1. K2PbCu(NO2)6 (Fmmm): r²SCAN + spin-orbit coupling Cu orbital moment for magnetization along [1 0.01 0] 0.017 μB, Cu orbital moment for magnetization along [−0.01 1 0] 0.024 μB
2. HfNiRh4Zn2 (P4/mmm): r²SCAN + spin-orbit coupling orbital moment of Hf for c-axis magnetisation -0.005 μB, orbital moment of Ni for c-axis magnetisation 0.097 μB, orbital moment of Ni for a-axis magnetisation 0.091 μB
3. Cs2NaMoCl6 double perovskite (Fm-3m): r²SCAN + spin-orbit coupling orbital moment of Mo for c-axis magnetisation -0.057 μB, orbital moment of Mo for a-axis magnetisation -0.057 μB
4. Na2Mn(AsO4)(CO3) (P21/m): r²SCAN + spin-orbit coupling Mn orbital moment for magnetization along [1 0 −0.29] -0.023 μB
5. KVCl3 (P63/mmc): r²SCAN + spin-orbit coupling orbital moment of V for c-axis magnetisation -0.023 μB, μ_orb of V (spins ∥ b) -0.020 μB
6. YTiFe11C (Imm2): r²SCAN + spin-orbit coupling orbital moment of C for a-axis magnetisation -0.002 μB
7. B33 zirconium cobalt: r²SCAN + spin-orbit coupling orbital moment of Zr for a-axis magnetisation 0.000 μB, orbital moment of Co for a-axis magnetisation 0.039 μB, μ_orb of Co (spins ∥ b) 0.046 μB
8. Fe7GaN2 (Fm-3m): r²SCAN + spin-orbit coupling orbital moment of N for a-axis magnetisation 0.003 μB
9. NiPd4Pt2 (Cmmm): r²SCAN + spin-orbit coupling orbital moment of Ni for a-axis magnetisation 0.064 μB, orbital moment of Ni for c-axis magnetisation 0.074 μB
10. BaCoSn (P4/nmm): r²SCAN + spin-orbit coupling orbital moment of Co for a-axis magnetisation 0.090 μB
11. VCrMnGa (F-43m): r²SCAN + spin-orbit coupling orbital moment of V for a-axis magnetisation -0.016 μB, orbital moment of Cr for a-axis magnetisation -0.009 μB, orbital moment of Mn for a-axis magnetisation 0.012 μB
12. Sc2FeAgC (P4/mmm): r²SCAN + spin-orbit coupling orbital moment of Ag for c-axis magnetisation -0.005 μB, orbital moment of Ag for a-axis magnetisation -0.001 μB
13. Hf5FeRu4 (P4/mmm): r²SCAN + spin-orbit coupling orbital moment of Fe for c-axis magnetisation 0.022 μB
14. FeRh2Ir5 (I4/mmm): r²SCAN + spin-orbit coupling orbital moment of Fe for a-axis magnetisation 0.081 μB, orbital moment of Rh for a-axis magnetisation 0.009 μB
15. CuCoCr4S8 (F-43m): r²SCAN + spin-orbit coupling orbital moment of Cu for a-axis magnetisation 0.015 μB, orbital moment of Co for a-axis magnetisation 0.096 μB, orbital moment of Cr for a-axis magnetisation -0.020 μB
16. Hf2Co2Sn (Cmmm): r²SCAN + spin-orbit coupling orbital moment of Co for a-axis magnetisation 0.060 μB
17. CrNiIr2 (P4/mmm): r²SCAN + spin-orbit coupling orbital moment of Cr for c-axis magnetisation -0.006 μB, orbital moment of Cr for a-axis magnetisation 0.044 μB
18. Co2Ni5Pd2 (C2/m): r²SCAN + spin-orbit coupling μ_orb of Co (spins ∥ b) 0.079 μB
19. Cs2RbVF6 (R-3m): r²SCAN + spin-orbit coupling orbital moment of V for c-axis magnetisation -0.025 μB
20. Co2Zn (I4/mmm): r²SCAN + spin-orbit coupling orbital moment of Co for a-axis magnetisation 0.070 μB
21. ScCo4Sn (F-43m): r²SCAN + spin-orbit coupling orbital moment of Sc for a-axis magnetisation -0.011 μB, orbital moment of Co for a-axis magnetisation 0.088 μB, orbital moment of Sn for a-axis magnetisation -0.003 μB